Calculated properties

According to DFT-PBEsol, PdRuF6 (R-3) (-0.5% biaxial strain in the (0001) plane) has a lowest optical phonon at the zone centre (negative if imaginary) of 132.5 cm⁻¹.

According to DFT (r2SCAN), GaAlP2 (C2/m) (at 2 GPa) has a lowest optical phonon at the zone centre (negative if imaginary) of 77.54 cm⁻¹.

At the DFT-PBEsol level, Ti7Sn (I4/mmm) shows a lowest optical phonon at the zone centre (negative if imaginary) of 80.85 cm⁻¹.

According to PET-OMat-S (machine-learned potential), Ta4AuC2As (P-6m2) has a lowest optical phonon at the zone centre (negative if imaginary) of 61.83 cm⁻¹.

According to HSE12s, Cr2Pd (P4/nmm) (at 2 GPa) has a lowest optical phonon at the zone centre (negative if imaginary) of 102.7 cm⁻¹.

At the PET-OMat-S (machine-learned potential) level, BaGa4Zn3 (P4/mmm) shows a lowest optical phonon at the zone centre (negative if imaginary) of 24.27 cm⁻¹.

According to DFT-PBEsol, NbPtCu4 (F-43m) (+1.6% biaxial strain in the (110) plane, other dimensions held) has a lowest optical phonon at the zone centre (negative if imaginary) of 90.61 cm⁻¹.

According to PET-OMat-S (machine-learned potential), MgScInAl (Pmmm) has a lowest optical phonon at the zone centre (negative if imaginary) of 137.8 cm⁻¹.